First-principles data

DFT-PBEsol gives Ga₃Cr₇ (space group C2/m, monoclinic) (remark: doubtful; another spin order may be lower) a magnetic moment per formula unit of 2.45 μB.

HSEsol gives Ru₂ScKO₆ (space group Imm2, orthorhombic) (remark: another spin order may be lower) a magnetic moment per formula unit of 4.0 μB.

r2SCAN+rVV10 predicts that Hf2Pt3 (space group I4/mmm) has a magnetic moment per formula unit of 0.00 μB.

DFT-r2SCAN gives monoclinic FeAsO₄ (space group P2₁/c, monoclinic) a magnetic moment per formula unit of 0.00 μB.

DFT-r2SCAN predicts that AgNiSe₂O₈ (space group P-1, triclinic) has a magnetic moment per formula unit of 1.00 μB.

AK13 gives MnRaTeO₆ (space group P312, trigonal) (remark: another spin order may be lower) a magnetic moment per formula unit of 3.00 μB.

BEEF-vdW gives Th₃Y₅O₁₃ (space group R-3, rhombohedral) (remark: the magnetic order is undecided) a magnetic moment per formula unit of 1.00 μB.

r2SCAN+rVV10 predicts that SrN₂ (space group I4/mmm, tetragonal) has a magnetic moment per formula unit of 0.00 μB.

PBE+D3 predicts that full-Heusler VRu₂Ge (remark: in its own antiferromagnetic order) has a magnetic moment per formula unit of 0.00 μB.

HSEsol gives GaOsCa₂O₆ (space group Fm-3m, cubic) (remark: not the ground state) a magnetic moment per formula unit of 3.0 μB.

r2SCAN+rVV10 gives Pt₃CaP (space group P4/nmm, tetragonal) a magnetic moment per formula unit of 0.00 μB.

PBEsol+SOC predicts that LiMnSb (space group P4/nmm) (remark: not the ground state) has a magnetic moment per formula unit of 3.84 μB.

DFT-r2SCAN predicts that α-Hg₃S₂Cl₂ has a magnetic moment per formula unit of 0.00 μB.

DFT-PBEsol predicts that RhSc₄Mg₃ (space group P4/mmm, tetragonal) (remark: doubtful) has a magnetic moment per formula unit of 0.16 μB.

DFT-r2SCAN gives Fe3Co4Al (space group P4/mmm) a magnetic moment per formula unit of 14.95 μB.

SCAN predicts that Ga₃MnBa (space group Pm-3m, cubic) has a magnetic moment per formula unit of 0.00 μB.